{"compound": "Sr4MnPdO8", "space_group": "Cmmm", "method": "DFT (r2SCAN)", "unit cell volume [Å³]": 372.1, "number of atoms in the cell": 28, "volume per atom [Å³]": 13.29}